Computed values

orthorhombic Tl₂Be₃S₄ in #72 by r²SCAN => crystallographic density Dx 5.37 g/cm3, decomposition energy ΔEd (compound minus competing phases) 66 meV/atom, cohesion energy 3.94 eV/atom
hexagonal YFe₃Co₂ in #191 by r²SCAN => highest magnetic moment on any atom 2.84 μB, saturation magnetization 1.45 T, absolute spin polarisation at the Fermi level 54 %, ferromagnetic stabilization energy relative to the lowest competing magnetic order 167 meV per magnetic atom
rhombohedral GeTe by HSE06@PBE => calculated Eg^dir 1.044 eV
trigonal ScIr₂C₂ in #164 by r²SCAN => B0 235 GPa
cubic Na₃SbTe₄ in #215 by r2SCAN+rVV10 => net magnetization 0.00 Bohr magnetons per atom
Na3Ti2Si2O8(PO4) in Cc by GW (G0W0 from r2SCAN) => calculated VBM–CBM gap 5.73 eV
monoclinic ZrVO₃(PO₄) in #14 by r2SCAN, of the electrons alone, at long wavelengths => optical index n 1.696, optical birefringence 0.046
monoclinic La₂TiO₃S₂ in #8 by r2SCAN with independent particles and G0W0's gap => ε∞ (IPA) 4.97